We ran B3LYP on LaNaSe₂ (P3̄m1, trigonal) and found that its calculated energy gap is 3.37 eV.

We ran r²SCAN+U+rVV10 on AuFe₂I₈Rb (C2/m, monoclinic) and found that its calculated energy gap is 0.40 eV.